Task: estimate the r²SCAN result for Na2SrPaF8 (I-4m2).
Answer: depth of the other spin channel's band edge below the valence band maximum 5.36 eV and absolute difference between majority- and minority-spin CBM energies 0.65 eV